Simulation summary

Fe2Co3Pd4 (C2/m) by HISS (remark: another spin order may be lower) → total spin moment 13.62 μB/formula unit
RbFeHfTe3 (P-1) by r2SCAN+rVV10 → magnetic moment 0.00 μB per formula unit
LaRhGe2 (Cmcm) by DFT-r2SCAN → magnetic moment 0.00 μB/formula unit
Li2FeBO4 (Pc) by DFT-r2SCAN → net magnetic moment 0.00 μB per formula unit
Li4BaCd (P4/nmm) by r2SCAN+rVV10 → magnetic moment per formula unit 0.00 μB
Sc2WMn5B2 (P4/mbm) by DFT-r2SCAN → M_tot per f.u. 9.85 Bohr magnetons
EuHgPb (P63mc) by r2SCAN+rVV10 (remark: the magnetic order is undecided) → net moment per formula unit 0.00 μB
Na2Mn2Si2O7 (Ama2) by PBE+U → net magnetic moment 0.00 μB per formula unit